Simulation summary

r²SCAN run on Ba2HfIrO6 (Fm-3m, no. 225) finished: log moment slope with log volume = 0.12, hydrostatic bulk modulus = 182 GPa
r²SCAN run on MnRhAl2 (P4/mmm, no. 123) finished: log moment slope with log volume = 2.03, hydrostatic bulk modulus = 127 GPa
r²SCAN run on Y3Co8Cu (R3m, no. 160) finished: log moment slope with log volume = 0.87, hydrostatic bulk modulus = 123 GPa
r²SCAN run on Ti5FeCo4 (P4/mmm, no. 123) finished: log moment slope with log volume = 2.65, hydrostatic bulk modulus = 153 GPa
r²SCAN run on Co3Zn (P4/mmm, no. 123) finished: log moment slope with log volume = 0.47, hydrostatic bulk modulus = 176 GPa
r²SCAN run on Sr2AlZrO6 (Fm-3m, no. 225) finished: log moment slope with log volume = 0.45, hydrostatic bulk modulus = 165 GPa
r²SCAN run on Ta2CrFe (Fm-3m, no. 225) finished: log moment slope with log volume = 8.88, hydrostatic bulk modulus = 230 GPa
r²SCAN run on ordered Zr0.5Ti0.5NiGe2 (P4mm, no. 99) finished: log moment slope with log volume = 2.85, hydrostatic bulk modulus = 130 GPa
r²SCAN run on TiVN2 (P4/mmm) finished: log moment slope with log volume = 0.99, hydrostatic bulk modulus = 283 GPa
r²SCAN run on MnPdPtCu (F-43m, no. 216) finished: log moment slope with log volume = 0.29, hydrostatic bulk modulus = 172 GPa
r²SCAN run on MoPt6Cu (P4/mmm) finished: log moment slope with log volume = 4.82, hydrostatic bulk modulus = 263 GPa
r²SCAN run on RhPd2Cu (P4/mmm, no. 123) finished: log moment slope with log volume = 0.91, hydrostatic bulk modulus = 192 GPa
r²SCAN run on full-Heusler Co2CrGe finished: log moment slope with log volume = 0.25, hydrostatic bulk modulus = 221 GPa
r2SCAN+rVV10 run on GdScSb (P4/nmm, no. 129) finished: log moment slope with log volume = 0.12, hydrostatic bulk modulus = 72.4 GPa
r2SCAN+U run on Ca4CoO6 (R-3c, no. 167) finished: log moment slope with log volume = 1.18, hydrostatic bulk modulus = 124 GPa
r²SCAN run on Ti3Te4 (C2/m) finished: log moment slope with log volume = 1.59, hydrostatic bulk modulus = 50.7 GPa
r²SCAN run on Fe2RhPt3 (Cmmm, no. 65) finished: log moment slope with log volume = 0.60, hydrostatic bulk modulus = 230 GPa
r²SCAN run on NiAs-type manganese antimonide (P6_3/mmc, no. 194) finished: log moment slope with log volume = 0.71, hydrostatic bulk modulus = 53.3 GPa
r²SCAN run on ZrFe4Ir (F-43m) finished: log moment slope with log volume = 0.87, hydrostatic bulk modulus = 179 GPa
r²SCAN run on Mn2AuGe2 (Pmma, no. 51) finished: log moment slope with log volume = 0.93, hydrostatic bulk modulus = 85.3 GPa
r²SCAN run on Ti2PdPtIn2 (P-6m2, no. 187) finished: log moment slope with log volume = 3.47, hydrostatic bulk modulus = 136 GPa
r²SCAN run on Ir2VSi (P4/mmm) finished: log moment slope with log volume = 2.63, hydrostatic bulk modulus = 256 GPa
r²SCAN run on ScCo5Ga7 (Imm2, no. 44) finished: log moment slope with log volume = 1.45, hydrostatic bulk modulus = 136 GPa
r²SCAN run on Co16Ni13 (I-43m) finished: log moment slope with log volume = 0.61, hydrostatic bulk modulus = 209 GPa
r²SCAN run on Sc2Co12P7 (P-6, no. 174) finished: log moment slope with log volume = 1.90, hydrostatic bulk modulus = 216 GPa
r²SCAN run on TbCo9Si4 (I4/mcm, no. 140) (remark: 4f moments left out) finished: log moment slope with log volume = 0.86, hydrostatic bulk modulus = 200 GPa
r²SCAN run on Ti5NbGa3 (P63/mcm) finished: log moment slope with log volume = 3.65, hydrostatic bulk modulus = 131 GPa
r²SCAN run on MnRuSi2 (P4/mmm, no. 123) finished: log moment slope with log volume = 4.04, hydrostatic bulk modulus = 257 GPa
r2SCAN+rVV10 run on Pt2CrS6 (C2/m, no. 12) finished: log moment slope with log volume = 0.37, hydrostatic bulk modulus = 46.6 GPa
r²SCAN run on MnRuRhAl (F-43m) finished: log moment slope with log volume = 0.70, hydrostatic bulk modulus = 208 GPa
r²SCAN run on CrRh4 (I4/m) finished: log moment slope with log volume = 2.63, hydrostatic bulk modulus = 234 GPa
r2SCAN+U run on Mn3Nb(PO4)6 (R3, no. 146) finished: log moment slope with log volume = 0.24, hydrostatic bulk modulus = 65.9 GPa